Simulation summary

When PbCrF5 [C2/c] is calculated with r2SCAN+U, the Cr spin moment magnitude (with SOC) is 2.38 μB. We ran r2SCAN+U on CsK2NpCl6 [P21/c] and found that its Np spin moment magnitude (with SOC) is 3.58 μB and its net spin moment with SOC is 3.88 μB per formula unit. When Na₂Ca₃NpO₆ [C2/m] is calculated with DFT (r2SCAN), the Np spin moment magnitude (with SOC) is 2.47 μB. We ran r2SCAN+U on pyrochlore Hg₂Mn₂SF₆ and found that its Mn spin moment magnitude (with SOC) is 4.27 μB. When RaCm₂Si₂S₈ [Cc] is calculated with r2SCAN+rVV10, the magnitude of the Cm spin magnetic moment with spin-orbit coupling is 6.55 μB and the net spin moment with SOC is 13.67 μB per formula unit. We ran r2SCAN+rVV10 on EuHI [P4/nmm] and found that its Eu spin moment magnitude (with SOC) is 6.68 μB and its net spin moment with SOC is 6.98 μB per formula unit. We ran DFT (r2SCAN) on Ru₂WGa [Fm3̄m] and found that its Ru spin moment magnitude (with SOC) is 0.24 μB and its net spin moment with SOC is 0.57 μB per formula unit. When FrMnCl₃ [P6₃/mmc] is calculated with r2SCAN+U+rVV10, the Mn spin moment magnitude (with SOC) is 4.47 μB. When CoIr₂ [Pnma] is calculated with DFT (r2SCAN), the Co spin moment magnitude (with SOC) is 1.87 μB. We ran DFT (r2SCAN) on Mn2CoPt8 [C2/m] and found that its Mn spin moment magnitude (with SOC) is 3.99 μB, its Co spin moment magnitude (with SOC) is 2.27 μB and its net spin moment with SOC is 2.99 μB per formula unit. We ran DFT (r2SCAN) on MnRh₃Pt₁₂ [P4/mmm] and found that its Mn spin moment magnitude (with SOC) is 4.07 μB and its net spin moment with SOC is 2.15 μB per formula unit. We ran r2SCAN+U on pyrochlore Hg₂Ni₂OF₆ and found that its Ni spin moment magnitude (with SOC) is 1.74 μB. When NaPuSnCl₆ [P3̄1c] is calculated with r2SCAN+rVV10, the Pu spin moment magnitude (with SOC) is 4.55 μB and the net spin moment with SOC is 4.86 μB per formula unit. When Ni₂RhIr [I4̄m2] is calculated with DFT (r2SCAN), the Ni spin moment magnitude (with SOC) is 0.29 μB. We ran r2SCAN+rVV10 on SrPuCl4 [C2/c] and found that its Pu spin moment magnitude (with SOC) is 5.21 μB and its net spin moment with SOC is 5.88 μB per formula unit. When YbPd₂Al₃ [P6/mmm] is calculated with DFT (r2SCAN), the Yb spin moment magnitude (with SOC) is 0.20 μB. We ran DFT (r2SCAN) on Na₃Cu₂SbO₆ [C2/m] and found that its Cu spin moment magnitude (with SOC) is 0.66 μB and its O spin moment magnitude (with SOC) is 0.10 μB. When MgCd₂MnTe₄ [Pmm2] is calculated with r2SCAN+rVV10, the Mn spin moment magnitude (with SOC) is 4.37 μB. When Ba₃SrAm₂Ir₂O₁₂ [P4̄] is calculated with DFT (r2SCAN), the Am spin moment magnitude (with SOC) is 4.56 μB, the Ir spin moment magnitude (with SOC) is 0.49 μB and the net spin moment with SOC is 7.92 μB per formula unit. We ran r2SCAN+rVV10 on PdPaBr₆ [C2/m] and found that its Pd spin moment magnitude (with SOC) is 0.56 μB. When PuI2F4 [P-1] is calculated with r2SCAN+rVV10, the Pu spin moment magnitude (with SOC) is 3.67 μB and the net spin moment with SOC is 4.12 μB per formula unit. When FeVTe₄ [Pmn2₁] is calculated with r2SCAN+rVV10, the V spin moment magnitude (with SOC) is 1.49 μB and the net spin moment with SOC is 0.75 μB per formula unit. When BaCuOsO₅ [C2/c] is calculated with r2SCAN+U, the Os spin moment magnitude (with SOC) is 0.21 μB. When Li₂Ba₂PtO₆ [R3̄m] is calculated with DFT (r2SCAN), the Pt spin moment magnitude (with SOC) is 0.51 μB, the O spin moment magnitude (with SOC) is 0.13 μB and the net spin moment with SOC is 1.64 μB per formula unit.